[DFT-r2SCAN] Co5Hf6Ru [Immm]: convex hull distance ΔE_hull = 15 meV per atom, crystal binding energy relative to isolated atoms = 6.15 eV/atom, total DOS at the Fermi energy = 0.43 per eV per atom, bare linear specific-heat coefficient γb = 12.0 mJ/(mol K²), ρ = 12.59 g/cm^3, ΔHf (incl. SOC) = -0.482 eV/atom
[DFT-r2SCAN] LaP2Pt2 [I4/mmm]: convex hull distance ΔE_hull = 83 meV per atom, crystal binding energy relative to isolated atoms = 5.56 eV/atom, total DOS at the Fermi energy = 0.17 per eV per atom, bare linear specific-heat coefficient γb = 2.00 mJ/(mol K²), ρ = 10.9 g/cm^3, ΔHf (incl. SOC) = -1.129 eV/atom
[DFT-r2SCAN] CrMg2N4Ti [P2/m]: convex hull distance ΔE_hull = 24 meV per atom, crystal binding energy relative to isolated atoms = 5.04 eV/atom, total DOS at the Fermi energy = 0.16 per eV per atom, bare linear specific-heat coefficient γb = 2.96 mJ/(mol K²), ρ = 4.48 g/cm^3
[DFT-r2SCAN] AgCa4Ga3 [Pmm2]: convex hull distance ΔE_hull = 27 meV per atom, crystal binding energy relative to isolated atoms = 2.92 eV/atom, total DOS at the Fermi energy = 0.61 per eV per atom, bare linear specific-heat coefficient γb = 11.60 mJ/(mol K²), ρ = 3.77 g/cm^3
[DFT-r2SCAN] CuLa2Rh4Sb3 [P-4m2]: convex hull distance ΔE_hull = 0.0 meV per atom, crystal binding energy relative to isolated atoms = 4.96 eV/atom, total DOS at the Fermi energy = 0.45 per eV per atom, bare linear specific-heat coefficient γb = 10.5 mJ/(mol K²), ρ = 8.98 g/cm^3, ΔHf (incl. SOC) = -0.841 eV/atom
[r2SCAN+rVV10] Ba2InLi4Sb3 [P-4m2]: convex hull distance ΔE_hull = 71 meV per atom, crystal binding energy relative to isolated atoms = 3.05 eV/atom, total DOS at the Fermi energy = 0.32 per eV per atom, bare linear specific-heat coefficient γb = 7.5 mJ/(mol K²), ρ = 4.92 g/cm^3, ΔHf (incl. SOC) = -0.856 eV/atom
[DFT-r2SCAN] B10NiSr2 [Pbam]: convex hull distance ΔE_hull = 60 meV per atom, crystal binding energy relative to isolated atoms = 5.84 eV/atom, total DOS at the Fermi energy = 0.06 per eV per atom, bare linear specific-heat coefficient γb = 1.9 mJ/(mol K²), ρ = 4.16 g/cm^3
[DFT-r2SCAN] AuCu2In [Pmmn]: convex hull distance ΔE_hull = 60 meV per atom, crystal binding energy relative to isolated atoms = 3.48 eV/atom, total DOS at the Fermi energy = 0.29 per eV per atom, bare linear specific-heat coefficient γb = 2.68 mJ/(mol K²), ρ = 11.88 g/cm^3, ΔHf (incl. SOC) = -0.089 eV/atom